Crystal; Symmetry; Functional; Unit cell volume [Å³]; Number of atoms in the cell
SiO2; P6422; r2SCAN; 122.8; 9